DFT results

We ran DFT (r2SCAN) on Pd3Bi2S2 (C2/m) and found that its reflectance (450 nm) is 50 %, its reflectance (550 nm) is 49 %, its reflectance (633 nm) is 52 % and its reflectance (650 nm) is 53 %.

We ran DFT (r2SCAN) on tetragonal CoRh4Al5 (P4/mmm, tetragonal) and found that its reflectance (450 nm) is 42 %, its reflectance (550 nm) is 46 %, its reflectance (633 nm) is 49 % and its reflectance (650 nm) is 50 %.

We ran DFT (r2SCAN) on tetragonal Sr2Ni3ZnAs4 (P-4m2, tetragonal) and found that its reflectance (450 nm) is 34 %, its reflectance (550 nm) is 28 %, its reflectance (633 nm) is 35 % and its reflectance (650 nm) is 38 %.

When orthorhombic MgVB3 (Cmcm, orthorhombic) is calculated with DFT (r2SCAN), the reflectance (450 nm) is 47 %, the reflectance (550 nm) is 48 %, the reflectance (633 nm) is 55 % and the reflectance (650 nm) is 57 %.

When monoclinic Au8Ge2Bi (C2/m, monoclinic) is calculated with DFT (r2SCAN), the reflectance (450 nm) is 65 %, the reflectance (550 nm) is 67 %, the reflectance (633 nm) is 71 % and the reflectance (650 nm) is 71 %.

We ran DFT (r2SCAN) on Sc3AgGa12 (P4/mmm) and found that its reflectance (450 nm) is 73 %, its reflectance (550 nm) is 74 %, its reflectance (633 nm) is 73 % and its reflectance (650 nm) is 73 %.

When rhombohedral Hf2CBi2 (R-3m, rhombohedral) is calculated with r2SCAN+rVV10, the reflectance (450 nm) is 54 %, the reflectance (550 nm) is 55 %, the reflectance (633 nm) is 59 % and the reflectance (650 nm) is 60 %.

When hexagonal Mg4RhIrGe2 (P-6m2, hexagonal) is calculated with DFT (r2SCAN), the reflectance (450 nm) is 50 %, the reflectance (550 nm) is 54 %, the reflectance (633 nm) is 52 % and the reflectance (650 nm) is 51 %.

When tetragonal GdFe2B2 (I4/mmm, tetragonal) is calculated with DFT (r2SCAN), the reflectance (450 nm) is 46 %, the reflectance (550 nm) is 44 %, the reflectance (633 nm) is 52 % and the reflectance (650 nm) is 53 %.

We ran DFT (r2SCAN) on orthorhombic Ta8Pt (Fmmm, orthorhombic) and found that its reflectance (450 nm) is 54 %, its reflectance (550 nm) is 63 %, its reflectance (633 nm) is 63 % and its reflectance (650 nm) is 64 %.

We ran DFT (r2SCAN) on orthorhombic ScBC (Immm, orthorhombic) and found that its reflectance (450 nm) is 52 %, its reflectance (550 nm) is 53 %, its reflectance (633 nm) is 55 % and its reflectance (650 nm) is 56 %.

We ran DFT (r2SCAN) on tetragonal Ni3Cu (I4/mmm, tetragonal) and found that its reflectance (450 nm) is 63 %, its reflectance (550 nm) is 66 %, its reflectance (633 nm) is 69 % and its reflectance (650 nm) is 70 %.

When tetragonal LaMg4Zn8 (I4/mmm, tetragonal) is calculated with DFT (r2SCAN), the reflectance (450 nm) is 74 %, the reflectance (550 nm) is 76 %, the reflectance (633 nm) is 74 % and the reflectance (650 nm) is 74 %.

When hexagonal HoPdTl (P-62m, hexagonal) is calculated with DFT (r2SCAN), the reflectance (450 nm) is 44 %, the reflectance (550 nm) is 54 %, the reflectance (633 nm) is 50 % and the reflectance (650 nm) is 50 %.

We ran DFT (r2SCAN) on tetragonal IrCuAg (P4/nmm, tetragonal) and found that its reflectance (450 nm) is 64 %, its reflectance (550 nm) is 68 %, its reflectance (633 nm) is 70 % and its reflectance (650 nm) is 71 %.

When Zr5MoZn4 (P4/mmm) is calculated with DFT (r2SCAN), the reflectance (450 nm) is 52 %, the reflectance (550 nm) is 51 %, the reflectance (633 nm) is 51 % and the reflectance (650 nm) is 51 %.

We ran DFT (r2SCAN) on tetragonal PdAu2 (I4/mmm, tetragonal) and found that its reflectance (450 nm) is 54 %, its reflectance (550 nm) is 58 %, its reflectance (633 nm) is 62 % and its reflectance (650 nm) is 63 %.

We ran DFT (r2SCAN) on MgTa4Rh5 (P4/mmm) and found that its reflectance (450 nm) is 52 %, its reflectance (550 nm) is 58 %, its reflectance (633 nm) is 56 % and its reflectance (650 nm) is 55 %.

When orthorhombic Sr2NiPt2 (Immm, orthorhombic) is calculated with DFT (r2SCAN), the reflectance (450 nm) is 45 %, the reflectance (550 nm) is 48 %, the reflectance (633 nm) is 47 % and the reflectance (650 nm) is 46 %.

We ran DFT (r2SCAN) on monoclinic Ca8RhSn2 (C2/m, monoclinic) and found that its reflectance (450 nm) is 50 %, its reflectance (550 nm) is 49 %, its reflectance (633 nm) is 49 % and its reflectance (650 nm) is 49 %.

When tetragonal VNiRh2 (P4/mmm, tetragonal) is calculated with DFT (r2SCAN), the reflectance (450 nm) is 70 %, the reflectance (550 nm) is 71 %, the reflectance (633 nm) is 72 % and the reflectance (650 nm) is 72 %.

When orthorhombic Mg2Ni3Si5 (Cmc2_1, orthorhombic) is calculated with DFT (r2SCAN), the reflectance (450 nm) is 54 %, the reflectance (550 nm) is 51 %, the reflectance (633 nm) is 52 % and the reflectance (650 nm) is 52 %.

We ran DFT (r2SCAN) on Y5Rh6Zn (Immm) and found that its reflectance (450 nm) is 35 %, its reflectance (550 nm) is 46 %, its reflectance (633 nm) is 54 % and its reflectance (650 nm) is 55 %.

We ran DFT (r2SCAN) on monoclinic La4RuZn2 (C2/m, monoclinic) and found that its reflectance (450 nm) is 56 %, its reflectance (550 nm) is 56 %, its reflectance (633 nm) is 59 % and its reflectance (650 nm) is 59 %.